According to r2SCAN, trigonal ZrHfNb2N4 (P3m1) has a phonon-limited basal-plane resistivity at 300 K of 76.48 μΩ-cm, a ρc (phonon-limited, 300 K) of 58.64 μΩ-cm, an electron-phonon coupling strength λ of 0.388 and an average distance an electron travels between collisions at 300 K of 4.352 nm. At the r²SCAN+rVV10 level, monoclinic Ta3MoS8 (Cm) shows an energy relative to competing phases of -1 meV per atom and a density of states at the Fermi energy of 0.20 per eV per atom.